Computed values

## tetragonal La2Ag3ZnIn4 [P-4m2]
r2SCAN results
ρλ figure of merit along the worst transport axis: 20.2 ×10⁻¹⁶ Ω m²

## orthorhombic Y2CoGa [Amm2]
r2SCAN results
ρλ figure of merit along the worst transport axis: 29.6 ×10⁻¹⁶ Ω m²
spin polarization of the current: 26 %

## monoclinic Ba3Pt2In [P21/c]
r2SCAN results
ρλ figure of merit along the worst transport axis: 68.5 ×10⁻¹⁶ Ω m²

## tetragonal MnPd14Au [P4/mmm]
r2SCAN results
ρλ figure of merit along the worst transport axis: 11.6 ×10⁻¹⁶ Ω m²
spin polarization of the current: 12 %

## Ba2MgPt3Ga4 [P-4m2]
r2SCAN results
ρλ figure of merit along the worst transport axis: 28.7 ×10⁻¹⁶ Ω m²

## orthorhombic SrAuGa2Al [Imm2]
r2SCAN results
ρλ figure of merit along the worst transport axis: 17.1 ×10⁻¹⁶ Ω m²

## monoclinic Sc6As2P3S [C2/m]
r2SCAN results
ρλ figure of merit along the worst transport axis: 38.2 ×10⁻¹⁶ Ω m²

## tetragonal Sc2MgAl9 [P4/mmm]
r2SCAN results
ρλ figure of merit along the worst transport axis: 14.6 ×10⁻¹⁶ Ω m²

## Ta2NbS6 [C2/m]
r²SCAN+rVV10 results
ρλ figure of merit along the worst transport axis: 162 ×10⁻¹⁶ Ω m²

## monoclinic Ti2CuGe2 [C2/m]
r2SCAN results
ρλ figure of merit along the worst transport axis: 21.8 ×10⁻¹⁶ Ω m²

## orthorhombic Ba4InGe3 [Pmm2]
r2SCAN results
ρλ figure of merit along the worst transport axis: 369 ×10⁻¹⁶ Ω m²
spin polarization of the current: 1 %

## Mn6O5F7 [P1]
r²SCAN+U results
ρλ figure of merit along the worst transport axis: 356 ×10⁻¹⁶ Ω m²
spin polarization of the current: 100 %

## orthorhombic CaZn2GaAl [Imm2]
r2SCAN results
ρλ figure of merit along the worst transport axis: 12.5 ×10⁻¹⁶ Ω m²

## monoclinic Ca3Ag2Ge4 [C2/m]
r2SCAN results
ρλ figure of merit along the worst transport axis: 53.3 ×10⁻¹⁶ Ω m²

## orthorhombic Sr2Pd4Ga3 [Cmce]
r2SCAN results
ρλ figure of merit along the worst transport axis: 27.8 ×10⁻¹⁶ Ω m²

## orthorhombic ordered Ba0.5Ca1.5Ga [Cmmm]
r2SCAN results
ρλ figure of merit along the worst transport axis: 61.8 ×10⁻¹⁶ Ω m²

## monoclinic Mg3Co2Ga7 [C2/c]
r2SCAN results
ρλ figure of merit along the worst transport axis: 39.2 ×10⁻¹⁶ Ω m²

## rhombohedral Ta2NbFe9 [R-3m]
r2SCAN results
ρλ figure of merit along the worst transport axis: 25.5 ×10⁻¹⁶ Ω m²
spin polarization of the current: 3 %

## triclinic Ni2Pt [P-1]
r2SCAN results
ρλ figure of merit along the worst transport axis: 7.95 ×10⁻¹⁶ Ω m²
spin polarization of the current: 26 %

## orthorhombic BaSr2In4 [Immm]
r2SCAN results
ρλ figure of merit along the worst transport axis: 85.7 ×10⁻¹⁶ Ω m²

## La2YRh2 [P4/mbm]
r2SCAN results
ρλ figure of merit along the worst transport axis: 23.0 ×10⁻¹⁶ Ω m²

## hexagonal HfSe [P63/mmc]
r2SCAN results
ρλ figure of merit along the worst transport axis: 29.3 ×10⁻¹⁶ Ω m²

## monoclinic MoNiSi [P21/m]
r2SCAN results
ρλ figure of merit along the worst transport axis: 29.1 ×10⁻¹⁶ Ω m²

## tetragonal ErNi2Ge2 [I4/mmm]
r2SCAN results
ρλ figure of merit along the worst transport axis: 12.4 ×10⁻¹⁶ Ω m²